compound & space group & case & method & result & lab value \\
\hline
magnesium telluride & P4/nmm, tetragonal & - & r2SCAN+rVV10 & mass per unit volume 4.01 g/cc; energy relative to competing phases 96 meV/atom; energy of cohesion 3.09 eV atom⁻¹ & MgTe (phase not stated): cohesive energy 571 kJ/mol (heats of formation); MgTe (wurtzite, P63mc): density 3.85 g/cm³ \\
Cs2Ni3S4 & Fmmm & at 300 K & r2SCAN meta-GGA & phonon thermal conductivity 2.9 W/m-K; monoisotopic lattice thermal conductivity 3.0 W/m-K; lattice thermal conductivity at a grain size of 100 nm 2.4 W/m-K; lattice thermal diffusivity α$_{L}$ 1.9 mm²/s; ρc_v 1.53 MJ/(m³ K); heat-capacity-weighted anharmonic linewidth-to-frequency ratio in percent 1.3 & - \\